{"compound": "Ni₆Sc₂C", "space_group": "Fm3̄m, cubic", "method": "r2SCAN meta-GGA", "volume-normalised absorption cross-section of a small spherical particle in water over 400–700 nm [μm²/μm³]": 14, "volume-normalised absorption cross-section of a small spherical particle in water over 700–1350 nm [μm²/μm³]": 5.9}
{"compound": "Ga₄Rh₃Ru", "space_group": "P4/mmm, tetragonal", "method": "r2SCAN meta-GGA", "bulk modulus B_0 [GPa]": 216}